First-principles data

Compound	Symmetry	System	Functional	Remark	Result	expt.
rhombohedral Hg3Zn4Se7	R3, no. 146	-	r2SCAN+rVV10	-	cell volume per atom 25.0 Å³/atom	-
cubic Ir2Si	Fm-3m, no. 225	-	PBEsol	-	frequency of the lowest Γ-point optical mode (negative values denote imaginary frequencies) 159.9 cm^-1	-
monoclinic Ag7Au3	C2/m, no. 12	-	r²SCAN	-	elastic constant C46 2.6 GPa	-
rhombohedral Ba2MgC6O6N6	R-3, no. 148	S-for-N substitution (S_N), in equilibrium with the phases into which the crystal would decompose	r2SCAN with HSE06 band edges	further charges may be stable	energy of formation for net charge 0 with the electron chemical potential at the VBM 4.20 eV; energy of formation for net charge -1 with the electron chemical potential at the VBM 9.16 eV	-
Y2FeRh2Ir2B4	Fmmm	-	r²SCAN	-	E_f -0.71 eV atom⁻¹	-
monoclinic ZnZrNb2O8	P2, no. 3	-	r²SCAN	-	effective mass m_n* for electrons 15° away from [10−1] 1.8 m_0; effective mass m_n* for electrons 18° away from [101] 2.5 m_0; b-axis electron effective mass 5.7 m_0	-
hexagonal SrAg5	P6/mmm, no. 191	neutral Ag-site vacancy (V_Ag), site 2c at 1/3 2/3 0, Ag-rich	r²SCAN	-	defect formation energy (no ionic relaxation) 0.75 eV; ΔM_net 0.0 Bohr magnetons	-
US4I	P-1	-	r2SCAN+rVV10	-	number of 6d electrons per uranium atom in filled states 2.6; number of 5f electrons per uranium atom in filled states 2.9; occupied U 5f band center relative to the Fermi level -1.59 eV; number of 3p electrons per sulfur atom in filled states 4.1; occupied S 3p band center relative to the Fermi level -3.90 eV; number of 5p electrons per iodine atom in filled states 5.2	-
trigonal Mo3Fe8Ru	P3m1, no. 156	-	r²SCAN	-	average atomic basin volume of molybdenum from Bader analysis 15.4 Å^3; average atomic basin volume of iron from Bader analysis 11.4 Å^3; average atomic basin volume of ruthenium from Bader analysis 17.1 Å^3	-
orthorhombic Dy3S2Cl5	Pnma, no. 62	-	r2SCAN+rVV10	-	D_calc 5.29 g/cc; E_hull (compound itself excluded from the hull) -2 meV atom⁻¹	-
orthorhombic magnesium heptaboride (MgB7)	Imma, no. 74	-	r²SCAN	-	shortest B–B bond length 1.74 angstrom; NN Mg–B separation 2.17 angstrom	-
monoclinic In2Te	C2/m, no. 12	-1.5% biaxial strain in the (001) plane	PBEsol	-	cell parameter a 12.76 angstrom; lattice constant b 4.282 angstrom; unit-cell parameter c 6.357 angstrom; D_calc 6.854 g/cc; mean distance to the closest neighbouring atom 3.030 angstrom; distance from indium to the closest atom in its first coordination shell 3.025 angstrom	unstrained In2Te (phase not stated): density 6.47 g/cm³